DFT results

| Crystal | Method | Valence offset (film less substrate) [eV] | Conduction offset (film less substrate) [eV] |
|---|---|---|---|
| R3m GeTe (11-20)/I-42d CuInSe2 (101) | r2SCAN+rVV10 with HSE06 band edges | 0.599 | 0.563 |